Simulation summary

Q: What does r2SCAN+rVV10 give for tetragonal Pd<sub>4</sub>Se(001) deposited on tetragonal BaO<sub>2</sub>(001) (remark: this method failed a lab check: work of separation)?
A: The work of interfacial separation is 1.01 J m-2.

Task: estimate the r2SCAN+rVV10 result for fcc Al(111) deposited on rhombohedral Ag<sub>3</sub>AsSe<sub>3</sub>(11-20) (remark: this method failed a lab check: work of separation).
Answer: work of interfacial separation 1.04 J m-2

Q: What does r2SCAN+rVV10 give for rhombohedral ZnTiO<sub>3</sub>(0001) deposited on MoSi2-type OsAl<sub>2</sub>(101)?
A: The work of interfacial separation is 2.58 J m-2, the minimum distance across the interface d<sub>min</sub> is 1.80 Å and the interfacial dipole is -0.83 eV.

Task: estimate the r2SCAN+rVV10 result for hexagonal Ru(0001) deposited on α2-Ti<sub>3</sub>Al(0001).
Answer: work of interfacial separation 5.58 J m-2, minimum distance across the interface d<sub>min</sub> 2.35 Å and contact potential difference Φ(film) − Φ(substrate) 0.71 eV

Q: What does r2SCAN+rVV10 give for tetragonal Ga<sub>2</sub>AsP(100) [zincblende (110)] deposited on rhombohedral RbNdS<sub>2</sub>(10-11)?
A: The work of interfacial separation is 0.44 J m-2, the minimum distance across the interface d<sub>min</sub> is 2.36 Å and the interfacial dipole is 2.09 eV.

Q: What does r2SCAN+rVV10 give for hexagonal SrAgP(10-12) deposited on tetragonal CdGeAs<sub>2</sub>(110)?
A: The work of interfacial separation is 1.27 J m-2, the minimum distance across the interface d<sub>min</sub> is 2.38 Å and the interfacial dipole is -1.64 eV.

Task: estimate the r2SCAN+rVV10 result for cubic Si(111) deposited on trigonal GaAsO<sub>4</sub>(0001).
Answer: work of interfacial separation 2.46 J m-2, minimum distance across the interface d<sub>min</sub> 1.62 Å and interfacial dipole -0.99 eV

Q: What does r2SCAN+rVV10 give for Fd-3m ZrMo2(110) on Pm-3m VTc(110)?
A: The work of interfacial separation is 5.00 J m-2, the minimum distance across the interface d<sub>min</sub> is 2.60 Å and the contact potential difference Φ(film) − Φ(substrate) is -0.67 eV.

Task: estimate the r2SCAN+rVV10 result for Au(111) on BaF2(110) (fluorite structure) (remark: this method failed a lab check: a work of adhesion's change between two substrates).
Answer: work of separation (WoS) 0.40 J m-2, W<sub>adh</sub> (upper limit 2 × metal surface energy) 0.40 J m-2 and equilibrium wetting angle θ<sub>eq</sub> 133 °

Task: estimate the r2SCAN+rVV10 result for Pm-3n Nb3Te(110) on P-4m2 Si3Ge(112) [diamond structure (110)] (remark: this method failed a lab check: work of separation).
Answer: work of interfacial separation 4.60 J m-2

Task: estimate the r2SCAN+rVV10 result for P42/mnm SnO2(101) on P-3m1 CaMg2As2(0001).
Answer: work of interfacial separation 1.78 J m-2, minimum distance across the interface d<sub>min</sub> 1.90 Å and interfacial dipole 1.80 eV

Task: estimate the r2SCAN+rVV10 result for cubic GaP(111)B deposited on trigonal La<sub>2</sub>O<sub>3</sub>(0001).
Answer: work of interfacial separation 1.01 J m-2, minimum distance across the interface d<sub>min</sub> 1.82 Å and interfacial dipole 0.837 eV